DFT results

| crystal | symmetry | theory | colour CIELAB (L*) | colour CIELAB (a*) | colour CIELAB (b*) | colour CIELAB (C*) |
|---|---|---|---|---|---|---|
| LaGa4 | I4/mmm | r²SCAN | 84 | 0.00 | 1 | 1 |
| MgZn4Sn | F-43m | r²SCAN | 96 | 0.00 | 1 | 1 |